[DFT (r2SCAN)] DyPdIn (space group P-62m), (11-20) surface, ending in Dy over 3 Pd: electron work function = 3.74 eV
[DFT (r2SCAN)] Nb4SnC2P (space group P-6m2), (0001) surface, ending in Nb over C: electron work function = 4.45 eV
[DFT (r2SCAN)] hexagonal NiPd4Sr(11-20) surface (space group P-6m2): electron work function = 3.90 eV
[DFT (PBEsol)] orthorhombic HfN4Ti7(010) surface (space group Imm2), 6.9 Å thick film: electron work function = 3.63 eV
[DFT (LDA)] Si2Se (space group Cmcm), sheet, 1 layer: electron work function = 4.86 eV
[DFT (r2SCAN)] hexagonal As3CNb4(10-12) surface (space group P63/mmc): electron work function = 3.83 eV
[DFT (r2SCAN)] tetragonal Pt2Si2Y(001) surface (space group P4/nmm), Pt-terminated, with 2 Si beneath: electron work function = 4.88 eV
[r2SCAN+rVV10] monoclinic Ba2P3Pd(100) surface (space group P21/c), Ba-terminated, with 2 P beneath: electron work function = 2.56 eV
[DFT (r2SCAN)] rhombohedral HfNi6Si4(11-20) surface (space group R-3m): electron work function = 4.55 eV
[DFT (r2SCAN)] Mg4Hg (space group I4/m), (310) surface: electron work function = 3.67 eV
[DFT (r2SCAN)] Sc2ZrN3 (space group Immm), (103) surface, ending in Sc2ZrN3 over Sc2ZrN3: electron work function = 2.10 eV
[DFT (r2SCAN)] orthorhombic Ba2CoCu2O7Y(001) surface (space group Pmmm), Cu-terminated, with 2 O beneath: electron work function = 5.59 eV
[r2SCAN+rVV10] orthorhombic Bi3Ni(001) surface (space group Pnma), spin-paired calculation: electron work function = 3.87 eV
[DFT (r2SCAN)] ZrCuSi2 (space group P4/nmm), (112) surface: electron work function = 4.39 eV
[DFT (r2SCAN)] orthorhombic Al2FeOs2Ti(100) surface (space group Cmmm): electron work function = 4.76 eV
[hybrid DFT (HSE06)] hexagonal NbV2(10-10) surface (space group P63/mmc), 8.7 Å thick film: electron work function = 3.88 eV